{"formula": "Dy2Pd2Cd intermetallic", "sg": "P4/mbm, No. 127", "xc": "r²SCAN", "upper limit of the phonon spectrum [1/cm]": 159, "average phonon frequency [1/cm]": 92, "Debye temperature from the mean phonon frequency [K]": 176, "maximum phonon gap width Δω_max [1/cm]": 20, "phonon zero-point energy EZP [meV/atom]": 17.1, "specific heat at constant volume at 298 K [J/(g K)]": 0.188}
{"formula": "SrNi2In9 intermetallic", "sg": "P6/mmm, No. 191", "xc": "r²SCAN", "interband ε2 at 3 eV": 14, "interband ε2 at 5 eV": 4.0}